When Ag4Zn4Al (space group I4/mmm) is calculated with r2SCAN meta-GGA, the energy above hull is 34 meV/atom, the cohesive energy is 2.35 eV/atom, the states at Fermi level is 0.20 per eV per atom, the unenhanced Sommerfeld coefficient is 4.32 mJ/(mol K²) and the density is 8.56 g/cm³.

When La5Sb3Br (space group P6_3/mcm, No. 193) is calculated with r2SCAN+rVV10, the energy above hull is 0.0 meV/atom, the cohesive energy is 4.90 eV/atom, the states at Fermi level is 0.58 per eV per atom, the unenhanced Sommerfeld coefficient is 12.42 mJ/(mol K²), the density is 6.96 g/cm³ and the formation energy with spin-orbit coupling is -1.459 eV/atom.

We ran r2SCAN meta-GGA on Li3Pd2Sn (space group Fddd) and found that its energy above hull is 3 meV/atom, its cohesive energy is 3.23 eV/atom, its states at Fermi level is 0.25 per eV per atom, its unenhanced Sommerfeld coefficient is 3.54 mJ/(mol K²), its density is 6.39 g/cm³ and its formation energy with spin-orbit coupling is -0.523 eV/atom.

When Rh2Y6Te3S (space group C2/m, No. 12) is calculated with r2SCAN+rVV10, the energy above hull is 49 meV/atom, the cohesive energy is 5.46 eV/atom, the states at Fermi level is 0.52 per eV per atom, the unenhanced Sommerfeld coefficient is 14.9 mJ/(mol K²), the density is 6.14 g/cm³ and the formation energy with spin-orbit coupling is -1.430 eV/atom.

When Zn6AgRh5 (space group Immm, No. 71) is calculated with r2SCAN meta-GGA, the energy above hull is 0.0 meV/atom, the cohesive energy is 3.66 eV/atom, the states at Fermi level is 0.38 per eV per atom, the unenhanced Sommerfeld coefficient is 10.8 mJ/(mol K²) and the density is 10.35 g/cm³.

When Hf6GeBi2 (space group P-62m, No. 189) is calculated with r2SCAN meta-GGA, the energy above hull is 18 meV/atom, the cohesive energy is 5.54 eV/atom, the states at Fermi level is 0.37 per eV per atom, the unenhanced Sommerfeld coefficient is 7.83 mJ/(mol K²), the density is 13.22 g/cm³ and the formation energy with spin-orbit coupling is -0.346 eV/atom.

When Ga2Cu4Mg3 (space group C2/m, No. 12) is calculated with r2SCAN meta-GGA, the energy above hull is 94 meV/atom, the cohesive energy is 3.07 eV/atom, the states at Fermi level is 0.24 per eV per atom, the unenhanced Sommerfeld coefficient is 5.04 mJ/(mol K²) and the density is 5.39 g/cm³.

We ran r2SCAN meta-GGA on Ir2Ca2GeSi (space group P4mm, No. 99) and found that its energy above hull is 68 meV/atom, its cohesive energy is 5.30 eV/atom, its states at Fermi level is 0.49 per eV per atom, its unenhanced Sommerfeld coefficient is 6.96 mJ/(mol K²), its density is 7.83 g/cm³ and its formation energy with spin-orbit coupling is -0.787 eV/atom.

We ran r2SCAN meta-GGA on CoHoC2 (space group Amm2, No. 38) and found that its energy above hull is 0.0 meV/atom, its states at Fermi level is 0.35 per eV per atom, its unenhanced Sommerfeld coefficient is 3.28 mJ/(mol K²) and its density is 8.80 g/cm³.

We ran r2SCAN meta-GGA on Au3Cu3Pd (space group R-3, No. 148) and found that its energy above hull is 35 meV/atom, its cohesive energy is 3.79 eV/atom, its states at Fermi level is 0.29 per eV per atom, its unenhanced Sommerfeld coefficient is 4.90 mJ/(mol K²), its density is 14.36 g/cm³ and its formation energy with spin-orbit coupling is -0.074 eV/atom.

We ran r2SCAN+rVV10 on PdBa6Sb2N (space group P2_1/c, No. 14) and found that its energy above hull is 104 meV/atom, its cohesive energy is 3.74 eV/atom, its states at Fermi level is 0.22 per eV per atom, its unenhanced Sommerfeld coefficient is 5.2 mJ/(mol K²), its density is 5.31 g/cm³ and its formation energy with spin-orbit coupling is -0.918 eV/atom.

We ran r2SCAN meta-GGA on Ir3RhTa4 (space group Pmmm, No. 47) and found that its energy above hull is 18 meV/atom, its cohesive energy is 7.95 eV/atom, its states at Fermi level is 0.70 per eV per atom, its unenhanced Sommerfeld coefficient is 13.12 mJ/(mol K²), its density is 18.46 g/cm³ and its formation energy with spin-orbit coupling is -0.623 eV/atom.